Calculated properties

triclinic InPS₃Se (P1) | r²SCAN+rVV10 | highest lattice vibrational frequency: 570 cm-1 | highest zone-center longitudinal optical phonon frequency: 569 cm-1 | mean phonon frequency: 234 cm-1 | Debye temperature from the mean phonon frequency: 448 K | maximum phonon gap width Δω_max: 106 cm-1 | energy of zero-point lattice vibrations: 43.4 meV/atom
BiMg2ScO6 (R3) | r²SCAN | highest lattice vibrational frequency: 684 cm-1 | highest zone-center longitudinal optical phonon frequency: 684 cm-1 | mean phonon frequency: 365 cm-1 | Debye temperature from the mean phonon frequency: 700 K | maximum phonon gap width Δω_max: 51 cm-1 | energy of zero-point lattice vibrations: 67.9 meV/atom